Computed values

r2SCAN meta-GGA predicts that Zr4N3 in C2/m has an Im ε_inter at ħω = 0.5 eV of 35, an Im ε_inter at ħω = 0.75 eV of 23, an Im ε_inter at ħω = 1 eV of 20, an Im ε_inter at ħω = 1.25 eV of 19, an Im ε_inter at ħω = 1.5 eV of 21 and an Im ε_inter at ħω = 2 eV of 16.